Calculated properties

Zn0.25Mn0.75S [F-43m, No. 216], statistically disordered mixed crystal by DFT-r2SCAN -> crystal density 3.56 g/cm³
CaAu2AgZn2 [P-3m1], -1% biaxial strain in the (0001) plane by DFT-r2SCAN -> cell volume per atom 19.0 Å³ per atom
orthorhombic ZnBeSe2 [Pmn2_1, No. 31] by DFT-r2SCAN -> single-crystal elastic constant C44 53.7 GPa, single-crystal elastic constant C55 52.0 GPa, single-crystal elastic constant C66 27.2 GPa
tetragonal UAsSe [P4/nmm, No. 129] by DFT-r2SCAN -> lightness (L*) 63, color coordinate a* 12, CIELAB b* 0.00, C* 12
BaSr3Bi4O12 [P1] by DFT-r2SCAN -> zz component of the Ba electric-field-gradient tensor in its principal axis system -8.02 ×10²¹ V/m², (V_xx − V_yy)/V_zz at the Ba site 0.44, Ba NQCC (absolute value) 45.8 MHz, highest pure quadrupole resonance frequency of barium 23.6 MHz
monoclinic Ba2AgAuSb2 [Pc, No. 7], +1% uniaxial deformation along [100], cell otherwise fixed by HISS -> computed band gap 0.52 eV
Cs3InSb2 [Pnma] by r²SCAN+rVV10 -> cell volume per atom 44.0 Å³ per atom
AlGeS [R-3m], (0001) surface by DFT-r2SCAN -> surface ionisation energy 4.13 eV
monoclinic C6H4CuN4O2 [P2_1/c, No. 14] by DFT-HSE06 -> highest Cu on-site moment magnitude within atom-centered spheres 0.71 Bohr magnetons
Rb6Cl2I3Br [C2] by DFT-r2SCAN -> formation energy from the elements -2.00 eV atom⁻¹
tetragonal TiWGe [P4/nmm, No. 129] by DFT-r2SCAN -> formation energy from the elements -0.31 eV atom⁻¹
triclinic FeB2O4 [P-1, No. 2], temperature: 300 by Boltzmann equation in PET-OMat, on a structure that the potential relaxed and DFT didn't (remark: without scattering by spins) -> lattice thermal conductivity κ_b at 300 K from BTE calculations with an ML potential 9.51 W m⁻¹ K⁻¹, lattice thermal conductivity κ_L in the c direction at 300 K from the phonon BTE with a machine learning interatomic potential 14.57 W m⁻¹ K⁻¹
orthorhombic BaAg3Al5 [Cmcm, No. 63], (112) slab by DFT-PBEsol -> E_vac − E_F 3.75 eV
hexagonal Y3AgIn3Ge2 [P-62m, No. 189] by DFT-r2SCAN -> g(E_F) 0.43 per eV per atom
tetragonal Sc2TiRh5B2 [P4/mbm, No. 127] by DFT-r2SCAN -> g(E_F) 0.21 per eV per atom
tetragonal Cs3In2Br7 [I4/mmm, No. 139] by r²SCAN+rVV10 -> average QTAIM atomic volume of Cs 40.7 Å³, average QTAIM atomic volume of In 19.3 Å³, average QTAIM atomic volume of Br 40.5 Å³
1L-HfSe2/1L-PtSe2 by HSE06 with r²SCAN's spin-orbit shift -> computed energy gap of PtSe2 1.74 eV, computed energy gap of HfSe2 1.13 eV
rhombohedral Cs2K2SSe [R3m, No. 160] by PET-OMAD-S (machine-learned potential) -> cell volume per atom 40.6 Å³ per atom
Ba5P4 [Cmce] by r²SCAN+rVV10 -> crystal density 4.63 g/cm³, energy relative to competing phases -19 meV atom⁻¹, cohesion energy 4.10 eV atom⁻¹
monoclinic NaFe(PO4)F [C2/c, No. 15] by r²SCAN+U -> computed band gap 2.53 eV
double perovskite Cs2NaYBr6 by DFT-HSE06 -> computed E_g (direct) 5.45 eV, computed band-gap energy (incl. SOC) 5.33 eV
rhombohedral In2Ga5P3As4 [R3m, No. 160] by LC-ωPBE -> computed minimum direct energy gap 5.906 eV
Ti2IBr3 [Pmn21] by r²SCAN+U+rVV10 -> unsigned on-site spin magnetic moment (Ti, w/ SOC) 1.62 Bohr magnetons
melt-quenched amorphous TiO2-HfO2 (27 mol% HfO2, balance TiO2) by r²SCAN+rVV10 (remark: a learned potential made the glass; this method failed its lab check; its conductivities tend to be low) -> Allen-Feldman thermal conductivity at 300 K 1.01 W m⁻¹ K⁻¹, thermal diffusivity D at T = 300 K 0.385 mm²/s